Formula  Space group  Theory  Result
CuAu-ordered In$_{0.5}$Ga$_{0.5}$P  -  PBEsol  cell volume V (4 atoms) 90.50 Å³; volume per atom 22.62 Å³
Sr3CaAs2N  Immm  r2SCAN+rVV10  volume of the unit cell (Z = 2) 368.9 Å³; volume per atom 26.35 Å³